crystal	space group	method	unit-cell volume [Å³]	number of atoms in the cell
La2NbRh3Be12	P6/mmm	r²SCAN	218.9	18